Simulation summary

r²SCAN+rVV10 with HSE06 band edges predicts that a vacant Ag site (Va_Ag) in AgHg2AlTe4 (space group I-42m, No. 121) (in the growth that favours it most) has a formation energy in the 0 charge state with the Fermi level at the valence band maximum of 0.62 eV and a formation energy in the -1 charge state with the Fermi level at the valence band maximum of 0.65 eV.
r2SCAN gives U4CoGa12 (space group Im-3m) a mean onsite force constant of the uranium atoms of 190 N/m, a mean onsite force constant of the cobalt atoms of 130 N/m and a mean onsite force constant of the gallium atoms of 94 N/m.
r2SCAN predicts that Tc2O7 (space group Pbca) has a r2SCAN band gap without spin-orbit coupling of 3.00 eV.
LDA predicts that FeCoNi6 (space group P4/mmm, No. 123) has a second-order elastic constant C13 of 204.4 GPa, a second-order elastic constant C33 of 348.7 GPa, a second-order elastic constant C44 of 159.3 GPa, a maximum atom-resolved spin moment of 2.675 μ_B, a magnetocrystalline anisotropy energy (positive for an easy axis) of -0.029 meV atom⁻¹ and a MAE per unit volume (positive for easy-axis anisotropy) of -0.461 MJ/m³.
r²SCAN+U+rVV10 gives CoTeO4 (space group P2/m, No. 10) (at 600 K) a median group speed of heat-carrying modes in the direction of best heat conduction of 4.1 km s⁻¹ and a median heat-carrier lifetime in the most thermally conductive direction of 3.3 ps.
r2SCAN gives GaCr3Se6 (space group P3m1, No. 156) a net magnetization of 0.89 μ_B/atom.
r²SCAN+SOC gives Sc2Zr2CoNiZn2 (space group I4mm, No. 107) (at 4 GPa) a cell volume per atom of 16.5 Å³ per atom.
HSE06 gives MoAu (space group Pmmn) (remark: doubtful: it includes the strain energy of another functional's geometry) a formation energy from the elements of 0.27 eV atom⁻¹.
PBEsol gives Mg2STe (space group I-42d) a formation energy from the elements of -1.09 eV atom⁻¹.
PBEsol predicts that Hg2Mg4SeTe5 (space group P3m1, No. 156) (-1.6% uniaxial strain along [11-20]) has a strain energy Es of 0.807 meV atom⁻¹ and a uniaxial stress σ (positive in tension) of -0.514 GPa.
r²SCAN+rVV10 predicts that a film of Y4C5(010) on CaMg2Bi2(0001) (remark: this method failed a lab check: work of separation) has a work of separation W_sep of 1.52 J/m2.
r²SCAN+rVV10 with HSE06 band edges predicts that H in an interstitial position (H_i) in Hg2GeSiAs4 (space group I-4, No. 82) (in the growth that favours it most) has a defect formation enthalpy with the Fermi energy at midgap of 1.09 eV.
r²SCAN+rVV10 gives AcTaS4 (space group I4_1/amd, No. 141) an in-plane electron effective mass m*ab of 0.96 m₀ and a me* along c of 0.46 m₀.
r2SCAN predicts that K2AgRhF6 (space group Fm-3m, No. 225) has a me* of 1.00 m₀.
r²SCAN+U+rVV10 predicts that Mn3(SeO3)4 (space group P-1) has a cell volume per atom of 13.9 Å³ per atom.
r2SCAN gives dicobalt nitride (space group Pnnm, No. 58) (+1.6% biaxial strain in the (001) plane) a softest optical mode frequency at q = 0 (negative if unstable) of 109.2 cm⁻¹.